{"formula": "TmAgSe2", "sg": "P212121", "xc": "mBEEF", "remark": "other calculations of this phase find no net moment", "total magnetic moment per formula unit [μB]": 1.87}
{"formula": "Ga2V4O9", "sg": "C2/c", "xc": "r²SCAN+U", "total magnetic moment per formula unit [μB]": 0.00}
{"formula": "trigonal Co1 Ni2 O3", "sg": "P-3m1", "xc": "DFT (PBEsol)", "remark": "another spin order may be lower", "total magnetic moment per formula unit [μB]": 5.15}
{"formula": "WRuNi2Ge2", "sg": "P4mm", "xc": "DFT (PBEsol)", "remark": "another spin order may be lower", "total magnetic moment per formula unit [μB]": 0.55}
{"formula": "cubic Nb1 O3 Pb1", "sg": "Pm-3m", "xc": "r2SCAN meta-GGA", "total magnetic moment per formula unit [μB]": 0.00}
{"formula": "tetragonal In4 Li1 Ni1", "sg": "I4/mcm", "xc": "DFT (PBE)", "total magnetic moment per formula unit [μB]": 0.00}
{"formula": "Bi2S3", "sg": "P63mc", "xc": "r²SCAN+rVV10", "total magnetic moment per formula unit [μB]": 0.00}
{"formula": "trigonal F6 Mo1 Na1 Rb1", "sg": "P-31c", "xc": "r²SCAN+U", "total magnetic moment per formula unit [μB]": 2.00}